At the PBEsol level, Ac2O2Se [P-3m1] shows a static dielectric constant of 15.